First-principles data

We ran PBEsol+DMFT on Ni3Li (I4/mmm) and found that its electronic heat capacity coefficient γ is 34.948 mJ/(mol K²).